DFT results

formula & symmetry & case & theory & remark & result \\
\hline
Ti2RuSi & Cm, No. 8 & - & r²SCAN & - & net moment 0.0 μB/atom \\
CaBi6V4O20 & P-1 & - & r²SCAN & - & electrons per atom (filled shells, Bi 6s) 1.7; band centre from the valence band top (filled shells, Bi 6s) -7.90 eV; electrons per atom (filled shells, Bi 6p) 1.3; band centre from the valence band top (filled shells, Bi 6p) -3.55 eV; electrons per atom (filled shells, V 3d) 3.0; band centre from the valence band top (filled shells, V 3d) -3.37 eV \\
NiS2O6 & R3, No. 146 & - & r2SCAN+U+rVV10 & - & distance to the next valence band of its spin 0.03 eV \\
GdAg3Br6 & C2, No. 5 & - & r2SCAN+rVV10 & - & Curie Weiss temperature -0.13 K \\
Ni8B3C & P422, No. 89 & - & SevenNet-l3i5 (machine-learned potential) & - & volume 9 Å³/atom \\
SnF4 & I41/a & - & HSE & - & theoretical least direct gap 5.74 eV; theoretical band gap with spin-orbit coupling 5.74 eV; theoretical least direct gap with spin-orbit coupling 5.74 eV \\
ordered Hf0.5Zr1.5CN & Cmmm, No. 65 & - & GGA-PBEsol & - & lowest optical phonon at the zone centre (negative if imaginary) 126.0 cm⁻¹; electron-phonon coupling constant λ 0.438; electrons' mean free path at 300 K 9.591 nm \\
RuC4O4F6 & P-1, No. 2 & - & r2SCAN+rVV10 & - & shear modulus 8 GPa; Young's modulus 21 GPa \\
LaMnPdGe2 & I-4m2, No. 119 & - & r²SCAN & - & volume 20 Å³/atom \\
CuGa3P2S2 & Pm, No. 6 & temperature: 300, grain: 20 & r²SCAN & - & lattice thermal conductivity in its best direction at 300 K by the Boltzmann equation in r2SCAN 13.88 W/(m K); mean lattice thermal conductivity with one isotope of each element at 300 K by the Boltzmann equation in r2SCAN 12.80 W/(m K); share of the heat-carrying phonons' scattering that is by four-phonon collisions at 300 K by the Boltzmann equation in r2SCAN 10.9 %; free path beyond which half of the heat is carried at 300 K by the Boltzmann equation in r2SCAN 245.8 nm; lattice thermal conductivity along a at 300 K by the Boltzmann equation in r2SCAN 11.85 W/(m K); lattice thermal conductivity along b at 300 K by the Boltzmann equation in r2SCAN 13.88 W/(m K) \\
NaUO3 & Pm-3m, No. 221 & - & HSE & - & mean electron mass 1.27 m_e \\
BiScS2 & P3m1, No. 156 & - & r2SCAN+rVV10 & - & wavelength (dip in reflectance) 450 nm; reflectance (dip in reflectance) 31 % \\
Ca4Mg3Ga & P4/mmm, No. 123 & - & r²SCAN & - & bulk modulus 30 GPa \\
Cs2UI2Br4 & I4/mmm, No. 139 & - & r2SCAN+U & - & effective density of valence states at 300 K 6.4e+20 per cm³; distance to the next valence band of its spin 0.00 eV; distance to the valence top of the other spin 0.31 eV \\
W8Ru & I4/mmm & - & r²SCAN & - & absorption of a small sphere in water (400 to 700 nm) 11 μm²/μm³; absorption of a small sphere in water (700 to 1350 nm) 4.6 μm²/μm³ \\
ordered TaIn0.5Al0.5 & I-4m2, No. 119 & - & mBEEF & - & density of states within about 0.2 eV of the Fermi level 0.584 states/eV per atom; mean Fermi velocity 4.310 10⁵ m/s \\
anosovite-type Ta3N5(023) covered by face-centered cubic Pt(100) & - & - & r2SCAN+rVV10 & this method failed a lab check: work of separation & work of separation 2.49 J/m² \\
TlNiScF6 & P312, No. 149 & - & optB88-vdW & - & energy of formation -3.0 eV/atom \\
BiRh2Se2 & P21/m & - & r²SCAN & - & reflectance (450 nm) 46 %; reflectance (550 nm) 53 %; reflectance (633 nm) 52 %; reflectance (650 nm) 53 % \\
KTaO3 & C2/m, No. 12 & substitutional germanium impurity at the tantalum site, 1 in 6 & HSE & - & lattice constant a 10.51 Å; lattice constant b 3.815 Å; lattice constant c 7.557 Å; mean distance from the doped site to its 6 nearest neighbours 1.907 Å; change in volume per atom -1.764 % \\
LaSc4Ga5 & P4/mmm, No. 123 & - & r²SCAN & - & plasma frequency 3.28 eV; rms Fermi velocity 4.46 ×10⁵ m/s; resistivity times mean free path 22.4 ×10⁻¹⁶ Ω m²; lowest plasma frequency 1.68 eV; highest plasma frequency 3.84 eV; resistivity times mean free path along best axis 16.5 ×10⁻¹⁶ Ω m² \\
LaCrTeO6 & P-31c, No. 163 & Cr_Te–Te_Cr double antisite, charge: 0 & r2SCAN+U & - & energy to exchange two nearby atoms 2.49 eV \\
Hf2TaPt9 & P4/mmm & - & r²SCAN & - & states at Fermi level with spin-orbit coupling 0.52 per eV per atom; cohesive energy with spin-orbit coupling 6.42 eV/atom \\
Y4SnTe2Se & P2/m & - & r2SCAN+rVV10 & - & states at Fermi level with spin-orbit coupling 0.37 per eV per atom \\